First-principles data

r2SCAN+U predicts that crednerite (CuMnO2) has an elastic constant C11 of 134 GPa, an elastic constant C12 of 57.5 GPa, an elastic constant C13 of 91.1 GPa, an elastic constant C22 of 259 GPa, an elastic constant C23 of 109 GPa and an elastic constant C33 of 400 GPa.

PBEsol gives Be at the Mg position in cubic MgO2 (Pa-3, no. 205) (1 in 16) an energy of substitution of 1.4 eV.

r2SCAN predicts that rhombohedral Na3Er3TeS8 (R-3m, no. 166) has a shortest Te–S bond length of 2.67 Å, a shortest Er–S bond length of 2.71 Å and a shortest Na–S bond length of 2.90 Å.

r2SCAN+U predicts that monoclinic Mn2Si(P2O7)2 (C2/c, no. 15) has a TMF of 11 K, a ΘCW of -11 K, a magnon bandwidth of 1.3 meV and a maximum spin wave speed c_max of 0.18 km s⁻¹.